Simulation summary

Compound  Space group  System  Method  Electronic heat capacity coefficient γ [mJ/(mol K²)]
Ir2CoAl3  P4/mmm  -  PBEsol+DMFT  6.504
Fe2S3N  C2/m  C2/m order with 50% unlike pairs  PBEsol+DMFT  10.440
NbCrN  P4/nmm  (101) surface, 5.5 Å film  PBEsol+DMFT  6.972
ZrW2MoSe3S5  Pm  -  PBEsol+DMFT  6.96
Nb2TaVSn4Sb4  I4mm  -  PBEsol+DMFT  25.78
ScRuCoP2  I-4m2  -  PBEsol+DMFT  6.240
V4ZnC2S  P-6m2  -  PBEsol+DMFT  15.352
CsRh2As2  I4/mmm  (101) surface, 7.7 Å film  PBEsol+DMFT  11.740